Simulation summary

Compound; Symmetry; Theory; Result
orthorhombic Ca2Fe2O5; Pmc21, orthorhombic; r2SCAN+U+rVV10; unit cell volume (Z = 2) 226.4 Å³
tetragonal La2InGa2; P4/mbm, tetragonal; r2SCAN meta-GGA; unit cell volume (10 atoms) 265.2 Å³
beta-Ag2Te; P21/c; DFT (PBEsol); "unit cell volume (12 atoms) 261.8 Å³; volume per atom 21.82 Å³"
SnSi3O8; P3m1; MACE-MPA-0+D3(BJ) (machine-learned potential); "unit cell volume 235.5 Å³; number of formula units Z 1"
B1 YSb; -; BEEF-vdW; unit cell volume (Z = 4) 242.0 Å³
cubic SrAg5; F-43m, cubic; r2SCAN meta-GGA; unit cell volume (Z = 4) 500.7 Å³
monoclinic LaAu11Zn; C2/m, monoclinic; r2SCAN meta-GGA; unit cell volume (26 atoms) 492.4 Å³
CaSeO4; I41/a; DFT (PBE); "unit cell volume 311.5 Å³; number of atoms in the cell 24; volume per atom 12.98 Å³"